NiCu2In (P4/mmm) was studied in PET-OMat-S (machine-learned potential), where its formation energy from the elements equals -0.03 eV per atom.

PtFeSr4O8 (Cmmm, No. 65) (300 K) was studied in r2SCAN+U, where its wavenumber below which modes carry 50% of the heat in a polycrystal with 100 nm grains equals 68 cm-1 and its wavenumber below which modes carry 90% of the heat in a polycrystal with 100 nm grains equals 235 cm-1.

YSc3C2Se2 (P3m1) was studied in DFT-PBEsol (remark: doubtful), where its phonon resistivity ρ_ph perpendicular to c at T = 300 K equals 56.32 μΩ-cm, its phonon-induced electrical resistivity in the c direction at 300 K equals 137.6 μΩ-cm, its λ_e-ph equals 0.201 and its electron mean free path at 300 K equals 10.60 nm.

a-Si0.82Al0.18O1.91 was studied in r2SCAN+rVV10 (remark: a learned potential made the glass), where its 300 K min. thermal conductivity (Cahill-Pohl) equals 1.1 W/(m K), its glass-limit thermal conductivity from Cahill's formula for T ≫ Θ_D equals 1.2 W/(m K), its longitudinal sound speed c_L equals 6.02 km/s and its transverse sound velocity equals 3.57 km/s.

Holes in ullmannite-type IrSbSe was studied in HSE06 + SOC, where its thermoelectric power (TEP) at 600 K with doping of 1e+18 per cubic centimetre equals 632 μV/K, its thermoelectric power (TEP) at 600 K with doping of 1e+19 per cubic centimetre equals 435 μV/K, its thermoelectric power (TEP) at 600 K with doping of 1e+20 per cubic centimetre equals 245 μV/K and its thermoelectric power (TEP) at 600 K with doping of 1e+21 per cubic centimetre equals 97 μV/K.

Ni14PtAl (Amm2) was studied in r2SCAN + SOC, where its magnetocrystalline anisotropy constant equals 0.21 MJ/m³, its anisotropy field equals 0.83 T, its magnetic hardness parameter κ equals 0.81, its upper bound on (BH)_max equals 80 kJ/m³ and its total spin magnetisation (μ₀M_spin) equals 0.63 T.

Within DFT-HSE06, a 2D sheet of Ga2Mn2Se5 (bilayer, 0° twist, Se over deeper-lying Se) is found to have a maximum local spin moment of 4.596 Bohr magnetons.

Within DFT-r2SCAN, a (001)-oriented surface of Ga3ZnTi4 (Fmmm, No. 69) (terminated by half a layer of ZnGa, with 2 Ti beneath) is found to have an E_vac − E_F of 4.44 eV.

Vanadium replacing Zn in spinel ZnY2Se4 was studied in r2SCAN+rVV10 with HSE06 band edges (remark: further charges may be stable), where its number of unpaired electrons in the +1 charge state equals 2.

Cu2CaO4 (I41/a, No. 88) was studied in DFT-r2SCAN, where its shear elastic modulus equals 60 GPa and its modulus of elasticity equals 156 GPa.

Within DFT-r2SCAN, Au4Ag3Ge (I4/mmm, No. 139) is found to have an average Ag Bader charge of 0.22 e, an average Au Bader charge of -0.26 e and an average Ge Bader charge of 0.38 e.

Within DFT-r2SCAN, Al4NiLaGe2 (R-3m, No. 166) is found to have a ⟨ε_2^inter⟩ (800–2500 nm) of 21.

ZrS2 (P63mc) was studied in r2SCAN and r2SCAN+rVV10, where its highest polar longitudinal optical phonon frequency equals 349 cm-1.

Within r2SCAN+U, SrMn7O12 (Im-3) is found to have a L* of 46, an a* value of 1, a color parameter b* of 4 and a metric chroma C*_ab of 4.

SnPo (R3m, No. 160) was studied in r2SCAN+rVV10 shifted to the HSE06 gap, where its n_∞ equals 8.22, its electronic part of the relative permittivity (ε_el) equals 67.6, its refractive index at 589 nm equals 2.95, its birefringence in the long-wavelength limit equals 0.124, its double refraction for 589 nm light equals 0.463 and its lowest photon energy with direct absorption coefficient α_dir ≥ 1 μm⁻¹ equals 0.22 eV.

Within DFT-r2SCAN, Sn4Pd15Ta (P4/mmm, No. 123) is found to have a number of electrons in occupied 5d states per Ta atom of 3.6, an occupied Ta 5d band centre relative to E_F of -3.85 eV, a number of electrons in occupied 4d states per Pd atom of 9.3, an occupied Pd 4d band centre relative to E_F of -3.28 eV, a number of electrons in occupied 5s states per Sn atom of 1.4 and an occupied Sn 5s band centre relative to E_F of -7.94 eV.

Y2MnGe4O12 (Cmme) was studied in r2SCAN+U shifted to the HSE06 gap, where its n (E ∥ a, λ = 589 nm) equals 1.82, its refractive index for 589 nm light polarised parallel to the b-axis equals 1.84 and its n (E ∥ c, λ = 589 nm) equals 1.84.

Within HSE06 + SOC, holes in In2Te2Se (Cc, No. 9) is found to have a peak thermoelectric power factor per relaxation time at 300 K of 5.8 ×10¹⁰ W/(m K² s), a peak thermoelectric power factor per relaxation time at 600 K of 17 ×10¹⁰ W/(m K² s) and a peak thermoelectric power factor per relaxation time at 900 K of 28 ×10¹⁰ W/(m K² s).

Within DFT-r2SCAN, La6As2Se3S (C2) (on the lattice of La6P2Se3S) is found to have a frequency of the lowest Γ-point optical mode (negative values denote imaginary frequencies) of 80.17 cm-1.

C on O's site in SiO2 (I-42d) was studied in r2SCAN with HSE06 band edges, where its number of unpaired electrons in the +2 charge state equals 0.00, its number of unpaired electrons in the +1 charge state equals 1, its number of unpaired electrons in the 0 charge state equals 2, its number of unpaired electrons in the -1 charge state equals 1 and its number of unpaired electrons in the -2 charge state equals 0.00.

Within r2SCAN+D3(BJ), ordered W0.5Mo0.5S1.75Se0.25 (P3m1, No. 156) (under biaxial strain of +0.75% in the (0001) plane) is found to have a strain perpendicular to the (0001) plane of -0.281 %.

Within DFT-r2SCAN, Fe5Si2B (I4/mcm, No. 140) (remark: has imaginary modes) is found to have a frequency of the most unstable phonon mode of -133 cm-1 and a highest phonon frequency ω_max of 505 cm-1.

InTiNi2 (Fm-3m, No. 225) was studied in DFT-PBEsol, where its total magnetic moment per atom equals 0.00 Bohr magnetons per atom.

Within DFT-r2SCAN, Ca2Si5N8 (Cc, No. 9) is found to have a ν of the strongest IR band of 916 cm-1, an infrared intensity I_IR of the strongest IR-active phonon of 2569 km/mol, a summed IR intensity ΣI_IR of 17906 km/mol and a highest polar longitudinal optical phonon frequency of 1135 cm-1.